First-principles data

When Al–Ge–Si–Sr–O glass (12.2 at.% Al, 11.2 at.% Ge, 10.8 at.% Si, 1.8 at.% Sr and 64 at.% O) is calculated with r2SCAN+rVV10 (remark: a learned potential made the glass), the density is 3.237 g/cm3, the modulus of elasticity is 75.421 GPa, the average cation coordination is 4.362, the average bond length is 1.813 angstrom and the formation energy is -2.636 eV/atom.